{"compound": "tetragonal V4Mn7TiZr4", "space_group": "I4mm", "method": "GGA-PBEsol", "unit-cell volume [Å³]": 442.1, "number of atoms in the cell": 32, "volume per atom [Å³]": 13.81}
{"compound": "orthorhombic Rh2GeSb", "space_group": "Pmn21", "method": "r²SCAN", "cell volume V (Z = 2) [Å³]": 135.1}
{"compound": "monoclinic TaCaBaN3", "space_group": "Cc", "method": "r2SCANh", "unit cell volume [Å³]": 450.7, "number of formula units Z": 4}
{"compound": "cubic ZnPtMnCr", "space_group": "F-43m", "method": "r²SCAN", "unit cell volume [Å³]": 227.7, "number of formula units Z": 4}
{"compound": "orthorhombic Hg3AuSO", "space_group": "Pmm2", "method": "DFT-LDA", "remark": "doubtful: it relaxed to a cell whose proportions differ from the given one's by over 8%", "unit cell volume (Z = 2) [Å³]": 225.5}
{"compound": "orthorhombic Al4NiCuIr2", "space_group": "C222", "method": "HSE", "cell volume [Å³]": 209.7, "number of formula units Z": 2, "volume per atom [Å³]": 13.10}
{"compound": "rhombohedral CrAl3Mg2S8", "space_group": "R-3m", "method": "r²SCAN", "conventional cell volume (hexagonal axes, Z = 3) [Å³]": 791.3, "volume per atom [Å³]": 18.84}
{"compound": "rhombohedral HfTi2PbO6", "space_group": "R32", "method": "GGA-PBE", "unit cell volume (hexagonal axes) [Å³]": 363.0, "number of atoms in the cell": 30, "volume per atom [Å³]": 12.10}
{"compound": "trigonal W3S2Se4", "space_group": "P3m1", "method": "HSE06+D3", "volume of the conventional unit cell [Å³]": 179.7, "number of atoms in the cell": 9}
{"compound": "rhombohedral Ge2SeTe", "space_group": "R-3m", "method": "GGA-PBEsol", "volume of the unit cell (hexagonal axes) [Å³]": 281.3, "number of atoms in the cell": 12}
{"compound": "Na2InGaSe4", "space_group": "I-4", "method": "PET-OMAD-S+D3(BJ) (machine-learned potential)", "remark": "doubtful: it relaxed to a cell whose proportions differ from the given one's by over 8%", "volume of the unit cell [Å³]": 413.8, "number of formula units Z": 2}
{"compound": "tetragonal Mo4Ta2NbHf", "space_group": "P4/mmm", "method": "GGA-PBEsol", "unit cell volume (8 atoms) [Å³]": 132.8}
{"compound": "tetragonal Ni6CoMn", "space_group": "P4/mmm", "method": "PET-OMat-S (machine-learned potential)", "unit cell volume [Å³]": 88.58, "number of formula units Z": 1}
{"compound": "orthorhombic AlGaInAs3", "space_group": "Imm2", "method": "DFT-LDA", "unit cell volume [Å³]": 290.5, "number of formula units Z": 2, "volume per atom [Å³]": 24.21}
{"compound": "cubic AlW3", "space_group": "Pm-3n", "method": "PET-OMat-S (machine-learned potential)", "unit cell volume [Å³]": 125.3, "number of formula units Z": 2, "volume per atom [Å³]": 15.66}
{"compound": "Cs3YBi2", "space_group": "Ibam", "method": "r2SCAN+rVV10", "volume of the unit cell [Å³]": 1231, "number of atoms in the cell": 24}
{"compound": "MoCoNi2Si5", "space_group": "Imm2", "method": "r²SCAN", "unit cell volume [Å³]": 239.6, "number of formula units Z": 2}
{"compound": "orthorhombic Lu7Na2K3O13", "space_group": "Pmn21", "method": "r2SCANh", "conventional cell volume (50 atoms) [Å³]": 711.0, "volume per atom [Å³]": 14.22}
{"compound": "Zn2InNS2", "space_group": "Imm2", "method": "r2SCAN+rVV10", "unit cell volume (Z = 2) [Å³]": 215.2, "volume per atom [Å³]": 17.93}
{"compound": "hexagonal CdTe", "space_group": "P63mc", "method": "bond-order (force field)", "unit cell volume [Å³]": 136.4, "number of formula units Z": 2}
{"compound": "cubic NiCo3", "space_group": "Pm-3m", "method": "MEAM (force field)", "cell volume V [Å³]": 43.99, "number of formula units Z": 1}
{"compound": "AlSiS", "space_group": "Cmcm", "method": "r²SCAN", "unit cell volume [Å³]": 690.5, "number of atoms in the cell": 24}
{"compound": "Nb2MnAl3", "space_group": "P63/mmc", "method": "r²SCAN", "unit cell volume [Å³]": 186.5, "number of atoms in the cell": 12}
{"compound": "trigonal CaGeF6", "space_group": "P-31c", "method": "GGA-PBEsol", "unit cell volume [Å³]": 225.2, "number of formula units Z": 2, "volume per atom [Å³]": 14.07}